Crystal	Symmetry	Theory	Remark	Magnetic moment per formula unit [μB]
Sr₂LaCu₃O₆	P4/mmm	r2SCAN	-	0.00
TiSn₄O₁₀	P4̄2₁m	HSE06	-	0.00
beta-Nb2N	P-31m	r2SCAN	-	0.00
CuZn2RhO4	P-3m1	HSE06	-	0.00
TiFe2Co2Au	Imm2	PBEsol+SOC	doubtful; another spin order may be lower	6.44
Zr₂Mn₂InAl	Cmcm	r2SCAN	-	0.00
Sr2Si5N8	Cc	r2SCAN	-	0.00
Fe₃Co₂	Fmmm	r2SCAN	another spin order may be lower	11.62